compound, space group, method, cell volume (6 atoms) [Å³], volume per atom [Å³]
PtGe2, No. 58, DFT-PBEsol, 104.6, 17.44